tetragonal Hf₂Ni₉As (P4/mmm) | r2SCAN meta-GGA | principal component of the electric field gradient at the hafnium site 1.61 ×10²¹ V/m² | EFG asymmetry parameter η at the Hf site 0.00 | absolute value of eQV_zz/h at the hafnium nucleus 131 MHz | highest-frequency Hf NQR line 28.1 MHz | principal component of the electric field gradient at the arsenic site 1.92 ×10²¹ V/m² | EFG asymmetry parameter η at the As site 0.00
monoclinic Cs₂CeU₂Se₆ (C2/m) | r2SCAN+rVV10 | principal component of the electric field gradient at the cesium site -10.2 ×10²¹ V/m² | EFG asymmetry parameter η at the Cs site 0.09 | absolute value of eQV_zz/h at the cesium nucleus 0.848 MHz | highest-frequency Cs NQR line 0.182 MHz
Tl2HgGeSe4 (I-42m) | r2SCAN+rVV10 | principal component of the electric field gradient at the thallium site -9.10 ×10²¹ V/m² | principal component of the electric field gradient at the germanium site -0.53 ×10²¹ V/m² | EFG asymmetry parameter η at the Ge site 0.00 | absolute value of eQV_zz/h at the germanium nucleus 2.51 MHz | highest-frequency Ge NQR line 0.419 MHz
tetragonal CrNbF₆ (I4/mmm) | r2SCAN+U | principal component of the electric field gradient at the chromium site -5.64 ×10²¹ V/m² | EFG asymmetry parameter η at the Cr site 0.00 | absolute value of eQV_zz/h at the chromium nucleus 20.5 MHz | highest-frequency Cr NQR line 10.2 MHz | principal component of the electric field gradient at the niobium site 4.89 ×10²¹ V/m² | EFG asymmetry parameter η at the Nb site 0.00
MgSnGe2O6 (C2/c) | r2SCAN meta-GGA | principal component of the electric field gradient at the germanium site -8.26 ×10²¹ V/m² | EFG asymmetry parameter η at the Ge site 0.86 | absolute value of eQV_zz/h at the germanium nucleus 39.2 MHz | highest-frequency Ge NQR line 6.12 MHz
monoclinic SrPb(CN₂)Cl₂ (Cm) | r2SCAN meta-GGA | principal component of the electric field gradient at the carbon site -4.08 ×10²¹ V/m² | EFG asymmetry parameter η at the C site 0.02
VMn2Ni9 (P4/mmm) | r2SCAN meta-GGA | principal component of the electric field gradient at the vanadium site 0.29 ×10²¹ V/m² | EFG asymmetry parameter η at the V site 0.00 | absolute value of eQV_zz/h at the vanadium nucleus 0.371 MHz | highest-frequency V NQR line 0.079 MHz | principal component of the electric field gradient at the manganese site 0.17 ×10²¹ V/m² | EFG asymmetry parameter η at the Mn site 0.00
monoclinic Rb₂Tl₃AgBr₆ (C2/m) | r2SCAN+rVV10 | principal component of the electric field gradient at the rubidium site 0.98 ×10²¹ V/m² | EFG asymmetry parameter η at the Rb site 0.93 | absolute value of eQV_zz/h at the rubidium nucleus 3.18 MHz | highest-frequency Rb NQR line 1.80 MHz | principal component of the electric field gradient at the silver site 5.57 ×10²¹ V/m² | EFG asymmetry parameter η at the Ag site 0.16
monoclinic Fr₂Sn₃Te₅ (C2/m) | r2SCAN+rVV10 | principal component of the electric field gradient at the francium site -10.6 ×10²¹ V/m² | EFG asymmetry parameter η at the Fr site 0.49
monoclinic CH₄FMgNa₃O₇P₂ (P2₁/m) | r2SCAN+rVV10 | principal component of the electric field gradient at the fluorine site 2.88 ×10²¹ V/m² | EFG asymmetry parameter η at the F site 0.68
trigonal NaPbInCl₆ (P3̄1c) | r2SCAN+rVV10 | principal component of the electric field gradient at the sodium site 0.19 ×10²¹ V/m² | EFG asymmetry parameter η at the Na site 0.00 | absolute value of eQV_zz/h at the sodium nucleus 0.478 MHz | highest-frequency Na NQR line 0.239 MHz | principal component of the electric field gradient at the lead site 1.11 ×10²¹ V/m² | EFG asymmetry parameter η at the Pb site 0.00
monoclinic Sr₃Zn₃Al (C2/m) | r2SCAN meta-GGA | principal component of the electric field gradient at the aluminum site 1.32 ×10²¹ V/m² | EFG asymmetry parameter η at the Al site 0.15 | absolute value of eQV_zz/h at the aluminum nucleus 4.68 MHz | highest-frequency Al NQR line 1.40 MHz